First-principles data

C15 HfMo₂ (100)/scheelite-type SrZnF₄ (001) stack by r2SCAN+rVV10 with HSE06 band edges (remark: this method failed a lab check: a barrier's change between two metals on one substrate) => n-type SBH 0.40 eV, p-type SBH 7.26 eV
RbPrS2 (R-3m) by r2SCAN and r2SCAN+rVV10 => low-frequency dielectric constant 12.0
hexagonal La₇Ir₅In₆Ge₃ (P6̄, #174) by DFT (r2SCAN) => germanium electric field gradient (V_zz) 8.33 ×10²¹ V/m², abs(C_Q) for Ge 39.5 MHz, highest ν_NQR(Ge) 6.56 MHz
orthorhombic Mo₆B₃C (Amm2, #38) by DFT (r2SCAN) => lowest optical phonon frequency at Γ (imaginary shown as negative) 128.3 cm⁻¹
monoclinic ZnTeO₄ (C2/c, #15) by DFT (r2SCAN) => splitting of the top two valence bands 0.00 eV
tetragonal PrMnTiSn₂ (I4̄m2, #119) by mBEEF (remark: doubtful) => magnetization M 0.86 μ_B/atom
tetragonal CaYIn₆ (P4/mmm, #123), lanthanum replacing yttrium, 1 of 4 replaced by DFT-PBEsol => density of states within about 0.4 eV of the Fermi energy 0.474 states/eV per atom
MgAl2S4 on HfS2 by r2SCAN+rVV10 with HSE06 band edges => conduction band lineup (top layer measured from the bottom layer) 1.95 eV
Ca4AsNTe (Cmcm) by r2SCAN+rVV10 => centroid of the Ca-projected phonon DOS 179 cm⁻¹, centroid of the As-projected phonon DOS 115 cm⁻¹, centroid of the N-projected phonon DOS 405 cm⁻¹, centroid of the Te-projected phonon DOS 97 cm⁻¹
hexagonal CoNb₄Se₈ (P6₃/mmc, #194) by DFT (r2SCAN) => calculated VBM–CBM gap 0.00 eV
Zn2Sn2Sb3P (C2), electrons by r2SCAN + spin-orbit coupling (remark: The undoped crystal's own electrons and holes change the coefficient by 10 μV/K or more up to 10¹⁹ per cm³ at 600 K and up to 10¹⁹ at 900 K, and the second set's often at heavier doping and lower temperature too. Those values hang on the gap, and on giving electrons and holes the same relaxation time. r2SCAN usually makes a gap too narrow. HSE06 gives these bands a gap of 0.55 eV) => maximum power factor divided by relaxation time at 300 K 11 ×10¹⁰ W/(m K² s), maximum power factor divided by relaxation time at 600 K 36 ×10¹⁰ W/(m K² s), maximum power factor divided by relaxation time at 900 K 64 ×10¹⁰ W/(m K² s)
orthorhombic BaMg₂In₃ (Cmcm, #63) by DFT (r2SCAN) => partial DOS of Ba 5d states at E_F per eV and Ba atom 0.81, partial DOS of In 5s states at E_F per eV and In atom 0.15, partial DOS of In 5p states at E_F per eV and In atom 0.51